According to r2SCAN, HfMgBi2O6 [R3, rhombohedral] has an effective mass of holes in the a–b plane of 2.3 mₑ and a c-axis hole mass m_h,c of 11 mₑ.
According to r2SCAN, Al2AuAg [Pm, monoclinic] ((3+3) SL) has a crystal density of 8.819 g cm⁻³, an average nearest-neighbour interatomic distance of 2.633 Å, a unit-cell edge length a of 6.584 Å, a lattice parameter b of 9.373 Å, a length of lattice vector c of 6.584 Å and a cell angle beta (conventional cell) of 93.90 °.
At the r2SCAN level, Ba3Pt7Cu2 [R-3m] shows an unscreened Drude plasma frequency ħω_p of 2.76 eV, a minimum unscreened ħω_p over polarizations of 1.86 eV, a lowest-energy plasmon of 11.73 eV, a negative of the ratio of the real to the imaginary part of the permittivity at 633 nm of 0.08, a fraction of incident sunlight absorbed by an opaque specimen of 45 % and a visible light transmission (VLT) through a 10 nm film of 21 %.
At the r2SCAN+rVV10 level, IrHBr4 [C2/c, monoclinic] shows an effective mass of electrons of 1.50 mₑ.
At the optB88-vdW level, Hf3TaS6Se2 [C2/m] shows an electronic density of states near the Fermi level (within about 0.4 eV) of 0.348 states/eV per atom.
According to r2SCAN+U+rVV10, Co2KRbBr6 [C2/c, monoclinic] has an E_hull of 47 meV atom⁻¹ and a crystal density of 3.56 g cm⁻³.
At the r2SCAN+rVV10 shifted to the HSE06 gap level, Sn2CdO2BrCl [Cm, monoclinic] shows a photon energy at which the direct absorption coefficient reaches 1 μm⁻¹ of 2.99 eV, a calculated absorption onset relative to the band gap of 0.15 eV, a photon energy at which the direct absorption coefficient reaches 10 μm⁻¹ of 3.80 eV, a linear absorption coefficient (direct transitions, 589 nm) of 0.00 per μm and a photovoltaic efficiency limit of a 0.5 μm film from direct optical transitions of 4.3 %.
According to r2SCAN with HSE06's shift, a-Hf0.54Al0.46O1.77 (remark: a learned potential made the glass) has a calculated optical band gap (Tauc) of 5.744 eV and an index of refraction at 633 nm of 1.915.
At the r2SCAN level, Sr2Pt8P [Amm2] shows a shear modulus of elasticity of 61.6 GPa, a modulus of elasticity of 163 GPa, a Poisson ratio (ν) of 0.33, a crystal density of 14.3 g cm⁻³, a bulk modulus (K) of 155 GPa and a universal anisotropy of 0.15.
According to r2SCAN+rVV10, C24H32N10O10Zn [P-1] has a mean Bader charge on zinc atoms of 1.36 e, a mean Bader charge on carbon atoms of 0.56 e, a mean Bader charge on oxygen atoms of -1.27 e, a mean Bader charge on nitrogen atoms of -1.33 e and a mean Bader charge on hydrogen atoms of 0.35 e.
At the PET-MAD-S 1.6 (machine-learned potential) level, HfSn2GeP4 [Cm, monoclinic] shows a frequency of the lowest Γ-point optical mode (negative values denote imaginary frequencies) of -52.28 cm-1.
At the HSE06 level, Cu2HfMg [P4/mmm, tetragonal] shows an electronic density of states near the Fermi level (within about 0.2 eV) of 0.546 states/eV per atom and a mean carrier speed at the Fermi energy of 5.205 10⁵ m/s.